Computed values

monoclinic Zr6N5O (space group C2/m) | hybrid DFT (HSE06) | volume of the conventional unit cell (24 atoms): 285.6 Å³ | volume per atom: 11.90 Å³
tetragonal BiBaS2F (space group P4/nmm) | DFT (r2SCAN) | unit-cell volume: 249.0 Å³ | number of atoms in the cell: 10
tetragonal GaAgTe2 (space group I-42d) | HSE06+D3 | unit cell volume (Z = 4): 468.2 Å³
orthorhombic In2Cu3 (space group Cmce) | DFT (r2SCAN) | conventional cell volume: 324.3 Å³ | number of formula units Z: 4 | volume per atom: 16.21 Å³
Ba2CaB2O6 (space group R-3m) | DFT (PBEsol) | volume of the conventional unit cell (hexagonal axes, Z = 3): 449.8 Å³
YCuF5 (space group C2/c) | r²SCAN+U | cell volume: 404.0 Å³ | number of atoms in the cell: 28 | volume per atom: 14.43 Å³
CuAl4 (space group I4/mmm) | DFT-LDA | unit cell volume (10 atoms): 144.8 Å³ | volume per atom: 14.48 Å³
cubic CsYSe2O6 (space group Pa-3) | DFT (r2SCAN) | cell volume (Z = 4): 694.8 Å³
hexagonal MoMn3N4 (space group P63/mmc) | DFT (r2SCAN) | volume of the unit cell (16 atoms): 153.8 Å³ | volume per atom: 9.610 Å³
orthorhombic TiAgCuFr2S4 (space group C222) | rVV10 | conventional cell volume: 495.8 Å³ | number of formula units Z: 2
orthorhombic CoMo5 (space group Cmmm) | MACE-MPA-0 (machine-learned potential) | conventional cell volume (Z = 2): 179.2 Å³
monoclinic MoSrBa2O6 (space group P21/c) | DFT (PBEsol) | unit cell volume: 309.0 Å³ | number of formula units Z: 2 | volume per atom: 15.45 Å³
rhombohedral Lu6TeO12 (space group R-3) | DFT (r2SCAN) | unit-cell volume (hexagonal axes, Z = 3): 736.3 Å³
HfSn3O8 (space group P-4m2) | PET-OMat-S (machine-learned potential) | volume of the unit cell (12 atoms): 141.5 Å³
IrRh3 (space group Pm-3m) | PET-OMat-S (machine-learned potential) | conventional cell volume (Z = 1): 56.57 Å³
SbAsTeSe2 (space group Cm) | r²SCAN+D3(BJ) | unit cell volume: 557.7 Å³ | number of formula units Z: 4 | volume per atom: 27.89 Å³